Simulation summary

Task: estimate the r²SCAN result for perovskite-type TbRh3B (remark: 4f moments left out).
Answer: logarithmic volume derivative of the magnetic moment 6.46 and bulk modulus B 196 GPa

Task: estimate the r²SCAN+rVV10 result for monoclinic Tl5YTe4 (space group C2/m).
Answer: Tl 6s PDOS per atom integrated over occupied states 1.8, centre of gravity of the occupied Tl 6s states with respect to the top of the valence band -5.34 eV, Tl 6p PDOS per atom integrated over occupied states 1.2, Y 4d PDOS per atom integrated over occupied states 1.8, Te 5s PDOS per atom integrated over occupied states 1.7 and centre of gravity of the occupied Te 5s states with respect to the top of the valence band -10.73 eV